PtNiFe6 (P4/mmm, #123) by PBEsol → volume of the conventional unit cell (Z = 1) 94.26 Å³
CdBe(SCN)4 (P21) by r2SCAN → unit cell volume (28 atoms) 710.6 Å³